orthorhombic RbGdMnSe3 (space group Cmcm) by r2SCAN+rVV10 => n(Rb 4p) per atom summed over filled states 6.0, VBM-referenced center of mass of the occupied Rb 4p partial DOS -10.52 eV, n(Gd 5d) per atom summed over filled states 1.9, n(Gd 4f) per atom summed over filled states 7.1, VBM-referenced center of mass of the occupied Gd 4f partial DOS -4.53 eV, n(Mn 3d) per atom summed over filled states 5.4
rhombohedral HgMn3O7 (space group R-3) by r2SCAN+U => n(Hg 5d) per atom summed over filled states 9.8, VBM-referenced center of mass of the occupied Hg 5d partial DOS -4.98 eV, n(Mn 3d) per atom summed over filled states 4.8, VBM-referenced center of mass of the occupied Mn 3d partial DOS -3.99 eV, n(O 2p) per atom summed over filled states 4.9, VBM-referenced center of mass of the occupied O 2p partial DOS -3.05 eV
Sr2Au4In2Ga (space group I4/mmm) by r²SCAN => n(Ga 4s) per atom summed over filled states 1.2, occupied Ga 4s band center relative to the Fermi level -7.09 eV, n(Ga 4p) per atom summed over filled states 2.7, occupied Ga 4p band center relative to the Fermi level -3.38 eV
hexagonal RbTaSi3O9 (space group P-6c2) by r²SCAN => n(Rb 4p) per atom summed over filled states 6.0, VBM-referenced center of mass of the occupied Rb 4p partial DOS -8.22 eV, n(Ta 5d) per atom summed over filled states 2.3, VBM-referenced center of mass of the occupied Ta 5d partial DOS -3.98 eV, n(Si 3p) per atom summed over filled states 0.9, VBM-referenced center of mass of the occupied Si 3p partial DOS -4.52 eV
tetragonal Ru2MnSi (space group P4/mmm) by r²SCAN => n(Ru 4d) per atom summed over filled states 7.5, occupied Ru 4d band center relative to the Fermi level -3.03 eV, n(Mn 3d) per atom summed over filled states 5.6, occupied Mn 3d band center relative to the Fermi level -2.97 eV, n(Si 3p) per atom summed over filled states 2.7, occupied Si 3p band center relative to the Fermi level -4.77 eV
rhombohedral KAcO2 (space group R-3m) by r²SCAN => n(K 3p) per atom summed over filled states 5.9, VBM-referenced center of mass of the occupied K 3p partial DOS -12.74 eV, n(Ac 6d) per atom summed over filled states 1.1, VBM-referenced center of mass of the occupied Ac 6d partial DOS -1.41 eV, n(Ac 5f) per atom summed over filled states 0.4, VBM-referenced center of mass of the occupied Ac 5f partial DOS -0.91 eV
trigonal LiTlPbF6 (space group P312) by r²SCAN => n(Tl 6s) per atom summed over filled states 0.6, VBM-referenced center of mass of the occupied Tl 6s partial DOS -5.60 eV, n(Tl 6p) per atom summed over filled states 0.6, VBM-referenced center of mass of the occupied Tl 6p partial DOS -3.52 eV, n(Pb 6s) per atom summed over filled states 1.9, VBM-referenced center of mass of the occupied Pb 6s partial DOS -4.30 eV
tetragonal HfTaMnRu (space group P4mm) by r²SCAN => n(Hf 5d) per atom summed over filled states 3.0, occupied Hf 5d band center relative to the Fermi level -2.79 eV, n(Ta 5d) per atom summed over filled states 3.8, occupied Ta 5d band center relative to the Fermi level -3.14 eV, n(Mn 3d) per atom summed over filled states 6.0, occupied Mn 3d band center relative to the Fermi level -1.78 eV
tetragonal Ti4Ir5Ga (space group P4/mmm) by r²SCAN => n(Ga 4p) per atom summed over filled states 2.3, occupied Ga 4p band center relative to the Fermi level -5.07 eV
monoclinic NbP2NCl12 (space group C2/c) by r2SCAN+rVV10 => n(Nb 4d) per atom summed over filled states 3.0, VBM-referenced center of mass of the occupied Nb 4d partial DOS -2.71 eV, n(P 3p) per atom summed over filled states 1.5, VBM-referenced center of mass of the occupied P 3p partial DOS -6.30 eV, n(N 2p) per atom summed over filled states 4.4, VBM-referenced center of mass of the occupied N 2p partial DOS -3.72 eV
Li2BaTiSe4 (space group I-42m) by r2SCAN+rVV10 => n(Ba 5p) per atom summed over filled states 6.0, VBM-referenced center of mass of the occupied Ba 5p partial DOS -12.41 eV, n(Ti 3d) per atom summed over filled states 2.6, VBM-referenced center of mass of the occupied Ti 3d partial DOS -1.93 eV, n(Se 4p) per atom summed over filled states 5.0, VBM-referenced center of mass of the occupied Se 4p partial DOS -1.80 eV
tetragonal La2CeSi2 (space group P4/mbm) by r²SCAN => n(Ce 4f) per atom summed over filled states 1.1, occupied Ce 4f band center relative to the Fermi level -0.37 eV, n(Si 3p) per atom summed over filled states 2.9, occupied Si 3p band center relative to the Fermi level -1.97 eV
BaPuF5 (space group P4/mmm) by r2SCAN+U => n(F 2p) per atom summed over filled states 5.6, VBM-referenced center of mass of the occupied F 2p partial DOS -5.19 eV
tetragonal CsRbGeBr4 (space group I4mm) by r2SCAN+rVV10 => n(Ge 4p) per atom summed over filled states 1.7, n(Br 4p) per atom summed over filled states 5.5, VBM-referenced center of mass of the occupied Br 4p partial DOS -2.87 eV
triclinic C7H7N3O2S (space group P-1) by r2SCAN+rVV10 => n(N 2p) per atom summed over filled states 3.2, VBM-referenced center of mass of the occupied N 2p partial DOS -6.40 eV, n(S 3p) per atom summed over filled states 4.4, VBM-referenced center of mass of the occupied S 3p partial DOS -1.08 eV
tetragonal LaRhCuSn2 (space group P4/nmm) by r²SCAN => n(Cu 3d) per atom summed over filled states 9.7, occupied Cu 3d band center relative to the Fermi level -3.11 eV, n(Sn 5s) per atom summed over filled states 1.4, occupied Sn 5s band center relative to the Fermi level -7.71 eV, n(Sn 5p) per atom summed over filled states 2.8, occupied Sn 5p band center relative to the Fermi level -2.81 eV
triclinic Ca3Fe3N5 (space group P-1) by r²SCAN => n(Fe 3d) per atom summed over filled states 6.2, VBM-referenced center of mass of the occupied Fe 3d partial DOS -3.74 eV, n(N 2p) per atom summed over filled states 4.5, VBM-referenced center of mass of the occupied N 2p partial DOS -3.47 eV
CuZnRhF6 (space group P42nm) by r²SCAN => n(Cu 3d) per atom summed over filled states 9.7, VBM-referenced center of mass of the occupied Cu 3d partial DOS -0.58 eV, n(Zn 3d) per atom summed over filled states 10, VBM-referenced center of mass of the occupied Zn 3d partial DOS -6.52 eV, n(Rh 4d) per atom summed over filled states 7.2, VBM-referenced center of mass of the occupied Rh 4d partial DOS -2.97 eV
La3Mg (space group I4/mmm) by r²SCAN => n(La 5d) per atom summed over filled states 2.5, occupied La 5d band center relative to the Fermi level -0.87 eV, n(La 4f) per atom summed over filled states 0.1, occupied La 4f band center relative to the Fermi level -0.58 eV
tetragonal ZrTiBi (space group I4/mmm) by r²SCAN => n(Zr 4d) per atom summed over filled states 3.3, occupied Zr 4d band center relative to the Fermi level -2.04 eV, n(Ti 3d) per atom summed over filled states 3.0, occupied Ti 3d band center relative to the Fermi level -1.44 eV, n(Bi 6s) per atom summed over filled states 1.6, occupied Bi 6s band center relative to the Fermi level -12.14 eV
monoclinic La2NiAgZn (space group P21/m) by r²SCAN => n(Ag 4d) per atom summed over filled states 9.8, occupied Ag 4d band center relative to the Fermi level -5.15 eV, n(Zn 3d) per atom summed over filled states 10, occupied Zn 3d band center relative to the Fermi level -7.34 eV
hexagonal Ba4Pt9In13 (space group P-6m2) by r²SCAN => n(In 5p) per atom summed over filled states 2.1, occupied In 5p band center relative to the Fermi level -3.27 eV
monoclinic LaMnPoO6 (space group C2/c) by r2SCAN+U => n(Po 6p) per atom summed over filled states 1.3, VBM-referenced center of mass of the occupied Po 6p partial DOS -5.84 eV, n(O 2p) per atom summed over filled states 4.9, VBM-referenced center of mass of the occupied O 2p partial DOS -3.27 eV
trigonal Pd2AuSe3 (space group P-3m1) by r²SCAN => n(Pd 4d) per atom summed over filled states 8.9, occupied Pd 4d band center relative to the Fermi level -3.14 eV, n(Au 5d) per atom summed over filled states 9.7, occupied Au 5d band center relative to the Fermi level -3.33 eV, n(Se 4p) per atom summed over filled states 4.3, occupied Se 4p band center relative to the Fermi level -3.20 eV